Calculated properties

Within DFT-r2SCAN, tetragonal LaAcO2Te (No. 107) (at 300 K) is found to have a frequency at which the normalised accumulated lattice thermal conductivity for 100 nm crystallites reaches 50% of 69 cm-1 and a frequency at which the normalised accumulated lattice thermal conductivity for 100 nm crystallites reaches 90% of 327 cm-1. tetragonal NbRh2Fe (No. 123) was studied in PBEsol+DMFT, where its maximum PM-phase persistent d-shell moment equals 2.630 μB and its maximum instantaneous local moment of a d shell equals 2.796 μB. A C atom occupying a Si lattice site adjacent to a Ge atom occupying a Si lattice site in beta-silicon nitride (No. 176) was studied in DFT-HSE06, where its defect magnetic moment μ in the q = +1 state equals 1 μB, its defect magnetic moment μ in the q = 0 state equals 0 μB, its defect magnetic moment μ in the q = -1 state equals 1 μB and its defect magnetic moment μ in the q = -2 state equals 0 μB. triclinic MgMnV(PO4)2F2 (No. 2) was studied in r2SCAN+U, where its rms displacement u_rms of O along [100] at T = 298 K equals 0.093 Å, its root mean square displacement (RMSD) of O along the crystallographic b axis at 298 K equals 0.086 Å, its root mean square atomic displacement (O, ∥ c, 298 K) equals 0.101 Å, its rms displacement u_rms of F along [100] at T = 298 K equals 0.109 Å, its root mean square displacement (RMSD) of F along the crystallographic b axis at 298 K equals 0.093 Å and its root mean square atomic displacement (F, ∥ c, 298 K) equals 0.091 Å. Within DFT-r2SCAN, a largely disordered Zn3Mo gate electrode on amorphous Al2O3, with 4.5 O/nm² at the interface (remark: a learned potential made the glass) is found to have a separated-electrode WF of 4.628 eV. Within DFT-r2SCAN, tetragonal CuAu12Zn3 (No. 123) is found to have a ΔE_f of -0.10 eV atom⁻¹. Within r2SCAN+U, monoclinic MgFeGe2O6 (No. 15) (remark: without LO-TO splitting) is found to have a maximum zone-center phonon frequency (no LO-TO splitting) of 840 cm-1. hexagonal NaTlTe2 (No. 187) was studied in r2SCAN+rVV10, where its ΔE_f equals -0.51 eV atom⁻¹. Within PET-MAD-S 1.6 (machine-learned potential), Ra4SrTe5 (R-3m) is found to have a frequency of the lowest Γ-point optical mode (negative values denote imaginary frequencies) of 26.49 cm-1. Within r2SCAN with HSE06 band edges, a Sb atom occupying a Sn lattice site in orthorhombic TiSn7O16 (No. 71) (site 4j at 0.5 0 0.38) (remark: further charges may be stable) is found to have a zero-phonon line for hole capture in charge state 0 of 2.90 eV, a Franck–Condon shift for hole capture at charge 0 of 0.69 eV, a mean phonon energy E_ph for capture of a hole by the 0 charge state of 78 meV, a lower limit on the Huang–Rhys factor for hole capture by a center of charge 0 of 8.9, a classical nonradiative hole-trapping barrier (defect charge 0 before capture) of 1.76 eV and an emission peak energy for radiative hole capture in charge state 0 of 2.21 eV. Y2NiGa3 (P3m1) was studied in DFT-r2SCAN, where its electric field gradient (EFG) V_zz at nickel nuclei equals 3.33 ×10²¹ V/m², its Ni quadrupolar asymmetry parameter η_Q equals 0.00, its Ni quadrupolar coupling magnitude equals 13.1 MHz and its highest pure quadrupole resonance frequency of nickel equals 6.53 MHz. Within DFT-r2SCAN, YAuO3 (P21/m) (at 300 K) is found to have a κ_ph ∥ a of 10 W/m-K, a κ_L,b of 19 W/m-K and a κ_ph ∥ c of 15 W/m-K. cubic CePt4In (No. 216) was studied in DFT-r2SCAN, where its compression modulus equals 178 GPa. Sn0.66Zn0.29Si0.05O1.71 glass was studied in r2SCAN+rVV10 (remark: a learned potential made the glass; this method failed its lab check; its conductivities tend to be low), where its k_AF (T = 600 K) equals 0.891 W/m-K. Within HSE06+D3, gamma-indium monoselenide (No. 160) is found to have a theoretical direct gap E_g,dir of 1.217 eV. Measurements on InSe (R3m) find a smallest direct gap of 1.35 eV (rhombohedral). Within r2SCAN+rVV10, monoclinic C13H12F3NO2 (No. 4) is found to have a hole effective mass along b of 11 m0. Within r2SCAN+rVV10 with HSE06 band edges, a Se monovacancy in 2H-molybdenum diselenide (in the growth that favours it most) is found to have a formation energy at the VBM for charge state 0 of 1.85 eV, a formation energy at the VBM for charge state -1 of 2.79 eV and a formation energy at the VBM for charge state -2 of 4.37 eV. Within rev-vdW-DF2, tetragonal ordered Si0.75Ge0.25S2 (No. 121) is found to have a directionally averaged hole effective mass (harmonic mean) of 0.948 m0, a Voigt–Reuss–Hill shear modulus of 19.87 GPa, a polycrystalline Young's modulus (Hill) of 50.15 GPa, a highest Γ-point phonon frequency of the simulation cell of 615.2 cm-1, an excess enthalpy over a mechanical mixture of P42/nmc GeS2 and P42/nmc SiS2 of 0.003 meV atom⁻¹ and a Poisson's ratio (Voigt–Reuss–Hill average) of 0.262. monoclinic La2IrAuGa (No. 11) was studied in DFT-r2SCAN, where its d_NN(Ir–Ga) equals 2.49 Å, its d_NN(Au–Ga) equals 2.73 Å and its d_NN(La–Ir) equals 2.92 Å. orthorhombic SrAgSn2 (No. 63) was studied in DFT-r2SCAN, where its absorption cross section per unit volume of a small sphere in water from 400 to 700 nm equals 19 μm²/μm³ and its absorption cross section per unit volume of a small sphere in water from 700 to 1350 nm equals 7.0 μm²/μm³. Within DFT-HSE06, Ac(SeO4)Cl (C2/m) is found to have a theoretical band-gap energy of 4.94 eV. Within r2SCAN+SOC, rhombohedral Ag6MgF8 (No. 148) (remark: The undoped crystal's own electrons and holes change the coefficient by 10 μV/K or more up to 10¹⁸ per cm³ at 600 K and up to 10²⁰ at 900 K, and the second set's often at heavier doping and lower temperature too. Those values, of which some even have their sign reversed, hang on the gap, and on giving electrons and holes the same relaxation time. r2SCAN usually makes a gap too narrow. HSE06 gives these bands a gap of 2.28 eV; The holes are so heavy that they may hop rather than move in bands, which the calculation assumes) is found to have a σ/τ (undoped, 600 K) of 0.0020 ×10¹⁸ per Ω m s and a σ/τ (undoped, 900 K) of 0.076 ×10¹⁸ per Ω m s. hexagonal K3Zn6N5 (No. 194) was studied in r2SCAN+rVV10, where its net magnetization equals 0.00 μB/atom. NbRuSi (Pnma) was studied in DFT-PBEsol, where its N(E) within ~0.4 eV of E_F equals 0.675 states/eV per atom. Within DFT-r2SCAN, V3Cr3C (Fd-3m) is found to have a compression modulus of 258 GPa. Within DFT-r2SCAN, w-BN (P63mc) is found to have a hole effective mass in the ab plane of 0.81 m0 and a m_h* (∥ c) of 1.3 m0. The (110) surface of Al2TeS2 (I41md) (ending in S over Al, from the bulk band edges) was studied in DFT-HSE06, where its E_vac − E_VBM equals 6.02 eV. Ti4NbS5Se5 (P3m1) was studied in rVV10, where its N(E) within ~0.4 eV of E_F equals 0.428 states/eV per atom, its Voigt–Reuss–Hill shear modulus equals 25.50 GPa, its polycrystalline Young's modulus (Hill) equals 63.39 GPa, its elastic stiffness coefficient c11 equals 123.9 GPa, its elastic stiffness coefficient c12 equals 29.73 GPa and its elastic stiffness coefficient c13 equals 14.61 GPa. Within r2SCAN+rVV10, trigonal NiV2Se4 (No. 164) is found to have a hydrostatic pressure coefficient of the energy gap of -33.4 meV/GPa, a theoretical band-gap deformation potential dE_g/d ln V of 1.53 eV, a theoretical slope of the minimum direct gap vs. ln(V/V_0) of 1.33 eV, a d ln M/d ln V of 0.45 and a bulk modulus of 45.7 GPa. Pm-3m CsCl(100) on I-42d CuInS2(110) was studied in r2SCAN+rVV10, where its work of separation equals 0.548 J/m2, its shortest interatomic distance across the interface equals 2.44 Å and its interface dipole Δ equals 0.0596 eV. Within DFT-r2SCAN, monoclinic ScZr2 (No. 12) is found to have an unscreened plasma energy of the conduction electrons of 2.67 eV, a minimum Drude plasma frequency over polarization directions of 2.14 eV, an energy of the lowest plasmon mode of 8.91 eV, a plasmonic FOM (−Re ε/Im ε) at 633 nm of 0.07, a solar absorptivity of the opaque material of 39 % and a visible light transmittance of a 10 nm film of 18 %. Within DFT-r2SCAN, orthorhombic CoPd17Si9 (No. 38) is found to have a shear modulus G of 55 GPa and a modulus of elasticity of 151 GPa.